Computed values

Formula  Space group  System  Functional  Remark  Result
AgCuGa<sub>2</sub>Te<sub>2</sub>Se<sub>2</sub>  C2, No. 5  Se-on-Te antisite defect (SeTe), at the chemical potential limit most favorable to the defect  r²SCAN+rVV10 with HSE06 band edges  -  formation energy with Fermi level at valence band top (charge 0) 0.00 eV
AgMoO<sub>2</sub>(PO<sub>4</sub>)  P2<sub>1</sub>/c, No. 14  Cl-on-O substitution (ClO), 4e (0.04, 0.16, 0.76), under optimal growth conditions for forming this defect  r²SCAN with HSE06 band edges  -  formation energy with Fermi level at valence band top (charge +1) -1.12 eV; formation energy with Fermi level at valence band top (charge 0) 0.80 eV; formation energy with Fermi level at valence band top (charge -1) 4.21 eV
ScSbSe<sub>3</sub>  P2<sub>1</sub>/m, No. 11  Te-on-Sb substitution (TeSb), at the chemical potential limit most favorable to the defect  r²SCAN+rVV10 with HSE06 band edges  -  formation energy with Fermi level at valence band top (charge +1) 0.43 eV; formation energy with Fermi level at valence band top (charge 0) 0.66 eV; formation energy with Fermi level at valence band top (charge -1) 0.96 eV
Bi<sub>2</sub>PdZrO<sub>6</sub>  C2, No. 5  Bi-on-Pd antisite defect (BiPd), at the chemical potential limit most favorable to the defect  r²SCAN with HSE06 band edges  further charges may be stable  formation energy with Fermi level at valence band top (charge +1) -0.33 eV
indium gallium zinc oxide  R3m, No. 160  Br-on-O substitution (BrO), Wyckoff 3a (0, 0, 0.36), at the chemical potential limit that most favors the defect  r²SCAN with HSE06 band edges  further charges may be stable  formation energy with Fermi level at valence band top (charge 0) 1.90 eV
Cu<sub>2</sub>HgSnSe<sub>3</sub>S  Cm, No. 8  vacant Sn site (VSn), at the chemical potential limit most favorable to the defect  r²SCAN with HSE06 band edges  further charges may be stable  formation energy with Fermi level at valence band top (charge +2) 1.98 eV; formation energy with Fermi level at valence band top (charge +1) 2.27 eV
rutile hafnium oxide  -  F-on-O substitution (FO), at the chemical potential limit most favorable to the defect  r²SCAN with HSE06 band edges  -  formation energy with Fermi level at valence band top (charge +1) -4.13 eV; formation energy with Fermi level at valence band top (charge -1) 6.37 eV
chalcopyrite Ga<sub>0.5</sub>Al<sub>0.5</sub>N  -  interstitial Al (Al<sub>i</sub>), at the chemical potential limit most favorable to the defect  r²SCAN with HSE06 band edges  further charges may be stable  formation energy with Fermi level at valence band top (charge +3) -0.85 eV